First-principles data

r2SCAN+rVV10 predicts that a rhombohedral Ni3Se2(01-12)/ferroelectric orthorhombic HfO2(110) junction has a minimum interfacial distance of 1.89 angstrom and an interface dipole potential step ΔV of 0.54 eV.
r2SCAN+rVV10 gives P4/nmm WO3(001) on Fd-3m Ca2Ta2O7(100) a minimum interfacial distance of 2.01 angstrom and an interface dipole potential step ΔV of 0.80 eV.
r2SCAN+rVV10 predicts that a 3C-Ag(110)/tetragonal CuInSe2(110) junction has a minimum interfacial distance of 2.61 angstrom and an interface dipole potential step ΔV of -0.636 eV.
r2SCAN+rVV10 gives a cubic NiMnSb(110)/tetragonal InGaP2(100) [zincblende (110)] junction a minimum interfacial distance of 2.21 angstrom and an interface dipole potential step ΔV of -0.12 eV.